First-principles data

Q: What does PBE give for titanium niobium vanadium oxide (Ti2NbVO8) [Pmmm] (remark: another spin order may be lower)?
A: The net moment is 1.72 μB/formula unit.